Simulation summary

MoSe₂ (molybdenum diselenide) (P-6m2, hexagonal) by r2SCAN+rVV10 => splitting of the top two valence bands 0.11 eV
KLaZnS₃ (Pnma, orthorhombic) by r2SCAN => splitting of the top two valence bands 0.00 eV
Sr₃ScP₃ (P2₁/c, monoclinic) by r2SCAN+rVV10 => splitting of the top two valence bands 0.00 eV
LiAlTeSe (Cc, monoclinic) by r2SCAN+rVV10 => splitting of the top two valence bands 0.22 eV
NaErP₄O₁₂ (P2₁/c, monoclinic) by r2SCAN => splitting of the top two valence bands 0.00 eV
C₂H₆KO₆P (P2₁/c, monoclinic) by r2SCAN+rVV10 => splitting of the top two valence bands 0.00 eV
Sr₂InO₃F (P4/nmm, tetragonal) by r2SCAN => splitting of the top two valence bands 0.00 eV
MgZrO₃ (magnesium zirconate) (R-3, rhombohedral) by r2SCAN => splitting of the top two valence bands 0.01 eV
LaTaRh₂Sb₂ (Pmn2₁, orthorhombic) by r2SCAN => splitting of the top two valence bands 0.13 eV
Cs₃La₂TbSe₆ (C2/m, monoclinic) by r2SCAN+rVV10 => splitting of the top two valence bands 0.00 eV
Rb₆I₅Br (C2/m, monoclinic) by r2SCAN+rVV10 => splitting of the top two valence bands 0.00 eV
NaSbTe₂ (R-3m, rhombohedral) by r2SCAN+rVV10 => splitting of the top two valence bands 0.60 eV
C₂₂H₂₆Cd₂N₈O₁₈ (P-1, triclinic) by r2SCAN+rVV10 => splitting of the top two valence bands 0.03 eV
LaPrO₂Br₂ (P4mm, tetragonal) by r2SCAN+rVV10 => splitting of the top two valence bands 0.00 eV
C₁₆H₂₀O (P-1, triclinic) by r2SCAN+rVV10 => splitting of the top two valence bands 0.00 eV
C21H14F2O2 (P-1) by r2SCAN+rVV10 => splitting of the top two valence bands 0.08 eV